Compound  Symmetry  Case  Method  Remark  Photon energy at which the absorption coefficient reaches 1 μm⁻¹ [eV]
Al5Nb3O12  P-3c1, trigonal  -  r2SCAN+rVV10 with independent particles and HSE06's gap, where absorption reaches 1 per μm  by direct transitions alone, 0.09 eV above the indirect gap  2.67
Ca2V3O8  C2/m, monoclinic  gap: HSE06, wavelength: 589, thickness: 50  r2SCAN+U with independent particles and HSE06's gap, where absorption reaches 1 per μm  by direct transitions alone, 0.32 eV above the indirect gap  2.78